Calculated properties

Sc4Ir3RhPt4Zn4 in P-43m by DFT-PBEsol => cell volume V 240.3 Å³, number of formula units Z 1, volume per atom 15.02 Å³
Na2SbAsTe4 in P1 by DFT-r2SCAN => cell volume (8 atoms) 252.5 Å³
Cu3Zn in P-6m2 by PET-OMAD-S (machine-learned potential) => unit cell volume 47.44 Å³, number of atoms in the cell 4
InAlPAs in R3m by DFT-PBEsol => conventional cell volume (hexagonal axes) 288.7 Å³, number of formula units Z 3